Calculated properties

formula	space group	theory	remark	result
Sr2CaZn9	C2/m	GGA-PBEsol	doubtful: it relaxed to a cell whose proportions differ from the given one's by over 8%	unit-cell volume (24 atoms) 459.5 Å³
RbRaVS4	P21/m	r2SCAN+rVV10	-	volume of the conventional unit cell (14 atoms) 408.4 Å³
Ca2BiO2(AsO4)	Cmc21	r2SCAN0	-	cell volume V (40 atoms) 581.6 Å³
CdPO3	R3	PBE+D3(BJ)	-	cell volume V (hexagonal axes, Z = 6) 505.7 Å³
Ba3Sr3Sn2O2	R-3m	r²SCAN	-	unit-cell volume (hexagonal axes) 899.3 Å³; number of formula units Z 3; volume per atom 29.98 Å³
Sn2GePb5	Cmm2	r²SCAN	-	cell volume 602.7 Å³; number of atoms in the cell 16
Dy4GeTe3	Cmmm	r2SCAN+rVV10	-	cell volume V (16 atoms) 445.1 Å³
Rb3V(PO4)2	P-3m1	r2SCAN+U	-	volume of the unit cell (14 atoms) 205.0 Å³; volume per atom 14.64 Å³
La3Cu2Ga4	C2/m	PET-MAD-S 1.6 (machine-learned potential)	-	unit cell volume (18 atoms) 408.1 Å³
Rb3CrF7	P4/mbm	r2SCAN+U	-	unit cell volume (22 atoms) 378.6 Å³
SiC	P63mc	r²SCAN	-	unit-cell volume 330.4 Å³; number of atoms in the cell 32; volume per atom 10.32 Å³
Si2CAs4	Aea2	GGA-PBEsol	-	unit-cell volume (Z = 4) 643.6 Å³
Na2Se2O7	C2/c	HSE	-	unit-cell volume (Z = 4) 643.7 Å³
Nb10CoRh	C2/m	SevenNet-l3i5 (machine-learned potential)	-	cell volume V 420.1 Å³; number of atoms in the cell 24
CuCrO4	Imma	r2SCAN+rVV10	-	conventional cell volume 276.5 Å³; number of formula units Z 4
ordered Ti0.5Zr0.5SnAs	P4mm	r2SCAN+D3(BJ)-ATM	-	cell volume V 123.5 Å³; number of atoms in the cell 6
Ir12Ni3Ru	Immm	GGA-PBEsol	-	unit-cell volume 429.7 Å³; number of atoms in the cell 32
lithium iridate	C2/m	GGA-PBEsol	-	unit cell volume (Z = 4) 305.6 Å³
CuHf3N4	Pm-3m	r²SCAN	-	unit-cell volume (Z = 1) 89.64 Å³; volume per atom 11.20 Å³
RuRh2Ga3	P4/mmm	r²SCAN	-	unit cell volume (Z = 1) 80.89 Å³
Y4Co2Cu	Cm	r²SCAN	-	unit cell volume 656.6 Å³; number of atoms in the cell 28; volume per atom 23.45 Å³
CrIn2SbO8	Cmmm	r²SCAN	-	volume of the conventional unit cell 279.7 Å³; number of atoms in the cell 24
BaCuCl3	P21/c	r2SCAN+rVV10	-	unit-cell volume 510.8 Å³; number of atoms in the cell 20
ordered Sr0.5Ca0.5PdGa2Si	C2	HSEsol	-	volume of the unit cell 366.5 Å³; number of atoms in the cell 20
La3AsS3	P213	r²SCAN	-	conventional cell volume (28 atoms) 698.3 Å³
ordered Cd0.8Hg0.2Te	R3m	Stillinger-Weber (force field)	-	unit-cell volume (hexagonal axes, 30 atoms) 1018 Å³
In5GaAs6	Cm	GGA-PBEsol	-	cell volume V (Z = 2) 667.2 Å³
TiMoN	Fdd2	r²SCAN	-	unit cell volume 287.2 Å³; number of atoms in the cell 24
ScCuSe2	R-3m	vdW-DF-cx	-	conventional cell volume (hexagonal axes) 298.6 Å³; number of formula units Z 3
PdSnS3	C2/m	r2SCAN+rVV10	-	unit cell volume 466.3 Å³; number of formula units Z 4
SrCu2SiS4	P3121	r²SCAN	-	unit cell volume (Z = 3) 478.8 Å³
gadolinium bismuthide	Fm-3m	r²SCAN	-	unit-cell volume (8 atoms) 259.9 Å³